First-principles data

Formula	Symmetry	Theory	Remark	Result	experiment
ZrMnGe	Pnma	r²SCAN	-	largest local moment 3.46 Bohr magnetons; saturation magnetization 0.00 T; magnitude of the spin polarization at the Fermi level 0.0 %; energy of the lowest non-ferromagnetic order relative to the ferromagnetic state -47 meV per magnetic atom	-
LiTiO2	I41/a	r²SCAN+U	-	largest local moment 0.67 Bohr magnetons; saturation magnetization 0.00 T	-
Ba2UZrO6	Fm-3m	r²SCAN	-	largest local moment 1.61 Bohr magnetons; saturation magnetization 0.00 T; energy of the lowest non-ferromagnetic order relative to the ferromagnetic state -1 meV per magnetic atom	-
Na2Fe3O6	P-1	r²SCAN	-	largest local moment 3.78 Bohr magnetons; saturation magnetization 0.00 T; energy of the lowest non-ferromagnetic order relative to the ferromagnetic state -79 meV per magnetic atom	-
MnZnSb	P21/m	r²SCAN+rVV10	-	largest local moment 3.60 Bohr magnetons; saturation magnetization 0.00 T; magnitude of the spin polarization at the Fermi level 0.0 %; energy of the lowest non-ferromagnetic order relative to the ferromagnetic state -12 meV per magnetic atom	-
TiOF	Pmmn	r²SCAN+rVV10	the magnetic order is undecided	largest local moment 0.70 Bohr magnetons; saturation magnetization 0.00 T; energy of the lowest non-ferromagnetic order relative to the ferromagnetic state -0.9 meV per magnetic atom	-
UNi3B2	P6/mmm	r²SCAN	the magnetic order is undecided	largest local moment 2.14 Bohr magnetons; saturation magnetization 0.53 T; magnitude of the spin polarization at the Fermi level 25 %; energy of the lowest non-ferromagnetic order relative to the ferromagnetic state 21 meV per magnetic atom	-
Li3Ni4MnO8	P1	r²SCAN	the magnetic order is undecided	largest local moment 2.52 Bohr magnetons; energy of the lowest non-ferromagnetic order relative to the ferromagnetic state -58 meV per magnetic atom	-
Fe2Al	P-3m1	r²SCAN	-	largest local moment 2.55 Bohr magnetons; saturation magnetization 1.51 T; magnitude of the spin polarization at the Fermi level 16 %; energy of the lowest non-ferromagnetic order relative to the ferromagnetic state 111 meV per magnetic atom	-
TiCrAs2	P-3m1	r²SCAN	-	largest local moment 2.89 Bohr magnetons; saturation magnetization 0.00 T; magnitude of the spin polarization at the Fermi level 0.0 %; energy of the lowest non-ferromagnetic order relative to the ferromagnetic state -36 meV per magnetic atom	-
CrRu3	P63/mmc	r²SCAN	-	largest local moment 2.39 Bohr magnetons; saturation magnetization 0.17 T; magnitude of the spin polarization at the Fermi level 3 %; energy of the lowest non-ferromagnetic order relative to the ferromagnetic state 17 meV per magnetic atom	-
Ce3Cr2N6	I4/mmm	r²SCAN	-	largest local moment 1.52 Bohr magnetons; saturation magnetization 0.00 T; magnitude of the spin polarization at the Fermi level 0.0 %; energy of the lowest non-ferromagnetic order relative to the ferromagnetic state -1 meV per magnetic atom	-
CrNbN2	P63/mmc	r²SCAN	-	largest local moment 2.35 Bohr magnetons; saturation magnetization 0.00 T; energy of the lowest non-ferromagnetic order relative to the ferromagnetic state -29 meV per magnetic atom	-
Sc3V2F15	P2/m	r²SCAN+U	-	largest local moment 1.54 Bohr magnetons; saturation magnetization 0.00 T; energy of the lowest non-ferromagnetic order relative to the ferromagnetic state -8 meV per magnetic atom	-
CaFe2O4	Cmmm	r²SCAN+U	-	largest local moment 3.72 Bohr magnetons; saturation magnetization 0.00 T; energy of the lowest non-ferromagnetic order relative to the ferromagnetic state -266 meV per magnetic atom	CaFe2O4 (Pnma): ordered moment 4 μB (for Fe, 4.2 K)
L21 Ni2MnGa	-	GGA-PBE	-	largest local moment 3.32 Bohr magnetons; saturation magnetization 0.98 T; magnitude of the spin polarization at the Fermi level 31 %; energy of the lowest non-ferromagnetic order relative to the ferromagnetic state 64 meV per magnetic atom	ordered moment 2.74 μB (L2_1, for Mn, extrapolated to 0 K by fit, polarised neutron scattering), saturation magnetisation 0.603 T (Heusler, 290 K)